First-principles data

Task: estimate the r2SCAN meta-GGA result for trigonal Mn₂Co₁₂Ir₁₂B [P3] (remark: the magnetic order is undecided).
Answer: largest atomic moment 3.64 μB, magnetisation 0.95 T, size of the spin polarisation at Fermi level 42 % and lead of parallel spins over the best other order -42 meV per magnetic atom

Task: estimate the r2SCAN meta-GGA result for orthorhombic Mo₂CoNiPt₃ [Cmcm] (remark: the magnetic order is undecided).
Answer: largest atomic moment 2.18 μB, magnetisation 0.00 T, size of the spin polarisation at Fermi level 0.00 % and lead of parallel spins over the best other order 0.0 meV per magnetic atom

Task: estimate the r2SCAN meta-GGA result for rhombohedral MgTi₃O₆ [R3̄].
Answer: largest atomic moment 0.57 μB, magnetisation 0.00 T and lead of parallel spins over the best other order -9 meV per magnetic atom

Task: estimate the r2SCAN meta-GGA result for EuIr2Al2 [P4/nmm] (remark: the magnetic order is undecided).
Answer: largest atomic moment 6.69 μB, magnetisation 0.00 T, size of the spin polarisation at Fermi level 0.00 % and lead of parallel spins over the best other order -5 meV per magnetic atom

Task: estimate the r2SCAN meta-GGA result for tetragonal CuNiO₂ [I4₁/amd].
Answer: largest atomic moment 1.57 μB, magnetisation 0.00 T and lead of parallel spins over the best other order -80 meV per magnetic atom

Q: What does r2SCAN meta-GGA give for rhombohedral Sc₆SbO₁₂ [R3̄]?
A: The largest atomic moment is 0.13 μB, the magnetisation is 0.05 T, the size of the spin polarisation at Fermi level is 95 % and the lead of parallel spins over the best other order is 5 meV per magnetic atom.

As measured, MnFe2O4 (jacobsite, Fd-3m) has a saturation magnetisation of 0.503 T. As measured, MnFe2O4 (spinel, Fd-3m) has an ordered moment of 4.6 μB (for Mn, 4.2 K, tetrahedral A-site average, about 81% Mn, rest Fe, neutron diffraction).
Task: estimate the r2SCAN+U result for tetragonal manganese ferrite [P4₁22].
Answer: largest atomic moment 4.12 μB, magnetisation 0.76 T and lead of parallel spins over the best other order -269 meV per magnetic atom

Task: estimate the r2SCAN meta-GGA result for NiB3 [Imma] (remark: the magnetic order is undecided).
Answer: largest atomic moment 0.21 μB, magnetisation 0.07 T, size of the spin polarisation at Fermi level 29 % and lead of parallel spins over the best other order 1 meV per magnetic atom